DFT results

Co$_3$CrO$_4$(OH)$_4$ (#160) / r²SCAN+rVV10 / density: 4.78 g cm⁻³ / E$_{coh}$: 4.63 eV per atom
NbRuNiAl (#99) / PBEsol / density: 8.456 g cm⁻³ / mean nearest-neighbor separation: 2.563 Å / unit-cell edge length a: 2.966 Å / length of lattice vector c: 6.245 Å / average distance from the Nb site to its 14 nearest neighbors: 2.828 Å
CdI2-type manganese(II) iodide / r²SCAN+rVV10 / density: 5.12 g cm⁻³ / E$_{compound}$ − E$_{competing}$ phases: -313 meV per atom / E$_{coh}$: 2.94 eV per atom; vs expt.: density 5.01 g/cm³ (CdI2 type, from X-ray lattice parameters, X-ray diffraction), cohesive energy 2.64 eV per atom (heats of formation)
MgRh$_2$Pb (#225) / r2SCAN / density: 11.10 g cm⁻³ / E$_{coh}$: 4.22 eV per atom / density of states at the Fermi level: 0.50 per eV per atom
LiAgBr$_4$ (#15) / rev-vdW-DF2 / density: 4.59 g cm⁻³
La2Ag2Ti3O10 (I4/mmm) / r2SCAN / density: 6.24 g cm⁻³ / E$_{compound}$ − E$_{competing}$ phases: 38 meV per atom / E$_{coh}$: 6.23 eV per atom
Li$_3$Lu$_3$C$_2$Cl$_4$ (#164) / r2SCAN / density: 5.86 g cm⁻³ / E$_{coh}$: 4.78 eV per atom
ScAl$_2$N$_3$ (#156) / PBEsol / density: 3.337 g cm⁻³ / mean nearest-neighbor separation: 1.925 Å / unit-cell edge length a: 3.192 Å / length of lattice vector c: 7.947 Å / average distance from the Sc site to its 4 nearest neighbors: 2.044 Å
CsCl·3H2O (P-6) / r2SCAN / density: 1.88 g cm⁻³ / E$_{compound}$ − E$_{competing}$ phases: 69 meV per atom / E$_{coh}$: 3.42 eV per atom
LiB$_3$ (#191) / r2SCAN / density: 1.57 g cm⁻³ / E$_{compound}$ − E$_{competing}$ phases: 41 meV per atom / E$_{coh}$: 5.27 eV per atom
K$_2$Pb$_2$Se$_3$ (#199) / r²SCAN+rVV10 / density: 5.76 g cm⁻³ / E$_{coh}$: 3.24 eV per atom
K$_2$CdAu$_2$(CN)$_6$ (#12) / r2SCAN / density: 3.59 g cm⁻³ / E$_{compound}$ − E$_{competing}$ phases: 278 meV per atom / E$_{coh}$: 4.88 eV per atom
Cs$_2$Cu$_2$TiSe$_4$ (#132) / r2SCAN / density: 5.05 g cm⁻³ / E$_{compound}$ − E$_{competing}$ phases: -54 meV per atom / E$_{coh}$: 3.80 eV per atom
tetragonal strontium molybdate / r2SCAN / density: 4.69 g cm⁻³ / E$_{coh}$: 5.90 eV per atom; vs expt.: density 4.662 g/cm³ (298 K)
LaYN$_2$ (#166) / PBE / density: 6.37 g cm⁻³ / E$_{compound}$ − E$_{competing}$ phases: 45 meV per atom / E$_{coh}$: 6.19 eV per atom
calcium metaborate-I / r²SCAN+rVV10 / density: 2.76 g cm⁻³ / E$_{compound}$ − E$_{competing}$ phases: 26 meV per atom / E$_{coh}$: 6.69 eV per atom; vs expt.: density 2.7 g/cm³ (orthorhombic)